DFT results

Within DFT-PBEsol, Ga3AlB2N6 (Cm) is found to have a volume of the unit cell of 222.8 Å³ and a number of atoms in the cell of 24.
Within DFT-PBEsol, Ba3ScCa2O9 (P-3m1) is found to have a volume of the unit cell (15 atoms) of 237.7 Å³.
BaIr (Pnma) was studied in MACE-MPA-0 (machine-learned potential), where its volume of the unit cell equals 249.8 Å³ and its number of formula units Z equals 4.
MgTe (P6₃mc) was studied in DFT-PBEsol, where its volume of the unit cell (8 atoms) equals 267.2 Å³ and its volume per atom equals 33.40 Å³.
Within DFT-PBEsol, Al2SbAs (P-4m2) is found to have a volume of the unit cell (4 atoms) of 104.0 Å³.
Within rev-vdW-DF2, Ta₂Re₂S₇Te (P3m1) is found to have a volume of the unit cell of 231.4 Å³, a number of formula units Z of 1 and a volume per atom of 19.29 Å³.
Within DFT-r2SCAN, BaRu₂SiP (I4mm) is found to have a volume of the unit cell (10 atoms) of 201.8 Å³.
Within DFT-PBE, ordered PbGe₀.₅Sn₀.₅ (P3m1) is found to have a volume of the unit cell of 141.6 Å³ and a number of atoms in the cell of 4.
Zr₂AuAs₄ (P4̄m2) was studied in OFR2, where its volume of the unit cell equals 135.0 Å³ and its number of formula units Z equals 1.
VMnP (Pnma) was studied in r2SCAN+rVV10, where its volume of the unit cell (Z = 4) equals 142.2 Å³ and its volume per atom equals 11.85 Å³.
ordered Sn₀.₂₅Si₀.₇₅ (P6̄m2) was studied in PET-OMAD-S (machine-learned potential), where its volume of the unit cell (8 atoms) equals 186.0 Å³.
Within DFT (LDA), LiBiHf₂O₆ (R3) is found to have a volume of the unit cell (hexagonal axes) of 373.2 Å³, a number of formula units Z of 3 and a volume per atom of 12.44 Å³.
Within DFT-HSE06, PbSi₄C₂Ge₃ (Imm2) is found to have a volume of the unit cell (20 atoms) of 359.3 Å³.
Within PET-OMat-S (machine-learned potential), Mn2NbMoO8 (Pm) is found to have a volume of the unit cell of 139.2 Å³ and a number of atoms in the cell of 12.
Zr2IrGa3 (R-3m) was studied in DFT-r2SCAN, where its volume of the unit cell (hexagonal axes) equals 301.1 Å³ and its number of atoms in the cell equals 18.
Within DFT-HSE06, Ce3N4 (I-43d) is found to have a volume of the unit cell of 397.6 Å³, a number of atoms in the cell of 28 and a volume per atom of 14.20 Å³.